{"formula": "GaN", "sg": "P42/mnm", "xc": "RPA@r2SCAN", "ΔE relative to the WZ phase [meV/atom]": 59.85}